Computed values

- Co₃Sb (space group Pm3̄m, cubic): HSE06 hybrid DFT energy of formation 0.44 eV per atom
- PtLuGe₃ (space group I4mm, tetragonal): r2SCAN-L energy of formation -0.37 eV per atom
- TiMnGa5 (space group P4/mmm): r2SCAN meta-GGA energy of formation -0.24 eV per atom
- SnZr₂Ag (space group I4/mmm, tetragonal): r2SCAN+SOC energy of formation -0.34 eV per atom
- fluorite-type SiO₂: rSCAN (remark: doubtful: it includes the strain energy of another functional's geometry) energy of formation -1.64 eV per atom [expt.: SiO2 (phase not stated): formation enthalpy -910.9 kJ/mol (298 K)]
- Sr₂Si₅N₈ (space group Pmn2₁, orthorhombic): DFT (PBEsol) energy of formation -1.32 eV per atom
- Rh₂ThLi (space group P4/mmm, tetragonal): r2SCAN meta-GGA energy of formation -0.72 eV per atom
- CuSrH₄ (space group I4/mcm, tetragonal): DFT (PBEsol) energy of formation -0.08 eV per atom
- CdZnPt₈Co₂ (space group I4/mmm, tetragonal): AM05 (remark: doubtful: it includes the strain energy of another functional's geometry) energy of formation -0.15 eV per atom
- Co₃O₂F₄ (space group P2₁, monoclinic): r2SCAN+U energy of formation -1.82 eV per atom
- Hg₄Cd₃ZnMg₄ (space group P4̄3m, cubic): MS-PBEl energy of formation -0.07 eV per atom
- Al₂LuLaO₆ (space group P4/mmm, tetragonal): AM05 (remark: doubtful: it includes the strain energy of another functional's geometry) energy of formation -3.35 eV per atom
- BP₀.₂₃₈As₀.₇₆₂O₄ (space group I4̄, tetragonal), random substitutional alloy: r2SCAN meta-GGA energy of formation -1.98 eV per atom
- ZnAg₂Br₂I₂ (space group P1, triclinic): r2SCAN meta-GGA energy of formation -0.71 eV per atom
- Ag₂Pd₃Sr (space group P6/mmm, hexagonal): r2SCAN meta-GGA energy of formation -0.37 eV per atom
- InNi₂Ho₂ (space group P4/mbm, tetragonal): r2SCAN meta-GGA energy of formation -0.55 eV per atom
- Y2TiVO6 (space group P21/c): r2SCAN+U energy of formation -3.47 eV per atom
- LaZn₂S₃ (space group P3̄m1, trigonal): DFT (PBEsol) energy of formation -1.01 eV per atom
- Rh₂TaB₂ (space group P3₁, trigonal): r2SCAN meta-GGA energy of formation -0.29 eV per atom
- InCdCsTe₃ (space group C2/c, monoclinic): MS2 energy of formation -0.65 eV per atom
- SnGe7Te8 (space group R3m): r2SCAN+rVV10 energy of formation -0.07 eV per atom
- InCa₂Si₂ (space group P4/mbm, tetragonal): r2SCAN meta-GGA energy of formation -0.49 eV per atom
- Co₂Si₃Ge (space group Pn3̄m, cubic): HSE06 hybrid DFT (remark: doubtful: it includes the strain energy of another functional's geometry) energy of formation -0.21 eV per atom
- Ag7PbP3S12 (space group P21/c): r2SCAN meta-GGA energy of formation -0.31 eV per atom
- ReCu₂Cl₆ (space group P3̄1c, trigonal): r2SCAN+rVV10 energy of formation -0.79 eV per atom
- Ge₃S₂Se₂Te₂ (space group P3m1, trigonal): vdW-DF-cx (remark: doubtful: it includes the strain energy of another functional's geometry) energy of formation -0.15 eV per atom
- AlMn₄GeC₂ (space group P6̄m2, hexagonal): r2SCAN meta-GGA energy of formation -0.12 eV per atom
- FeTi₃N (space group Pm3̄m, cubic): DFT (PBEsol) energy of formation -0.81 eV per atom
- C₆H₆BrCdNO₃ (space group P1̄, triclinic): r2SCAN+rVV10 energy of formation -0.51 eV per atom
- Zn₄Sr (space group I4/mmm, tetragonal): r2SCAN meta-GGA energy of formation -0.24 eV per atom
- Ga₃Pd₂U (space group P6/mmm, hexagonal): PET-OMat-S (machine-learned potential) (remark: not the ground state) energy of formation -0.44 eV per atom
- PdCu₅Y₂Ba₄O₁₄ (space group Fmmm, orthorhombic): r2SCAN meta-GGA energy of formation -2.04 eV per atom